DFT results

[revPBE+D3(BJ)] MgSnN₂ [R3m]: cell volume (hexagonal axes, 12 atoms) = 167.9 Å³
[PBE+U] Cs3MnF5 [P4/mbm]: cell volume (18 atoms) = 444.1 Å³